When Zn2Fe3RhO8 in No. 166 (at 300 K) is calculated with r2SCAN+U, the phononic part of the thermal conductivity for heat flow along the crystallographic a axis is 21 W/(m·K), the κ_L along b is 21 W/(m·K) and the lattice thermal conductivity along the c axis is 22 W/(m·K). When Co4Cu in No. 87 is calculated with DFT (r2SCAN), the width of the hyperbolic region is 0.00 eV and the average interband ε₂ between 800 and 2500 nm is 35. When YZrP2 in No. 166 is calculated with DFT (r2SCAN), the basal-plane resistivity due to electron-phonon scattering at 300 K is 21.86 μΩ cm, the phonon resistivity ρ_ph parallel to c at T = 300 K is 21.78 μΩ cm, the λ is 0.407 and the electron mean free path at 300 K is 6.783 nm. When NbAlCo4 in F-43m is calculated with DFT (PBEsol), the atomic volume is 12 Å³ per atom. We ran hybrid DFT (HSE06) on CsKIrF6 in P312 and found that its theoretical bandgap is 2.2 eV. We ran hybrid DFT (HSE06) on the oxygen-zinc pair (O_{P}–Zn_{Ga}) in zincblende gallium phosphide in No. 216 and found that its charge-state transition level (0/2-) referenced to the VBM is 1.97 eV and its charge-state transition level (0/2-) under the CBM is 0.27 eV. When CaFeCoC2 in No. 119 is calculated with DFT (r2SCAN), the DOS(E_F) is 0.40 per eV per atom. When TiVCu in No. 129 is calculated with DFT (r2SCAN), the mean Bader effective charge Q_B of Ti is 1.04 e, the mean Bader effective charge Q_B of V is -0.28 e and the mean Bader effective charge Q_B of Cu is -0.75 e. When ordered In0.5Ga1.5Te5 in No. 8 is calculated with DFT (LDA), the harmonic mean of the directional hole effective masses is 0.821 m₀. When Sr2CaI6 in C2/m is calculated with hybrid DFT (HSE06), the theoretical direct band gap is 4.72 eV, the bandgap calculated with spin–orbit coupling (SOC) is 4.26 eV and the theoretical smallest direct gap including spin–orbit coupling (SOC) is 4.45 eV. We ran DFT (LDA) on ZrAgAl in No. 189 and found that its density of states within about 0.2 eV of the Fermi energy is 0.420 states/eV per atom. When FrTiSe2 in C2/c is calculated with r2SCAN+rVV10, the energy above hull (E_hull) is 0.0 meV per atom, the mass density is 5.00 g/cc and the spin-orbit-corrected formation energy per atom is -1.438 eV atom⁻¹. We ran r2SCAN+rVV10 on YPS4 (yttrium thiophosphate) in No. 14 and found that its d_NN(P–S) is 2.00 Å and its d_NN(Y–S) is 2.73 Å. When spinel iron orthogermanate is calculated with DFT (r2SCAN), the net spin moment is 1.1 μB/atom. We ran r2SCAN+rVV10 on CoAuSb6 in C2/m and found that its d_NN(Co–Sb) is 2.52 Å and its d_NN(Au–Sb) is 2.72 Å. Experiment gives PbCl2 (Pnma) a refractive index of 2.199 (298 K) and a refractive index of 2.217 (293 K). When cotunnite (PbCl2) in Pnma is calculated with r2SCAN shifted to the HSE06 gap + spin-orbit coupling, the refractive index n along [100] at λ = 589 nm is 2.34, the n_b(589 nm) is 2.42 and the index of refraction along c at a wavelength of 589 nm is 2.34.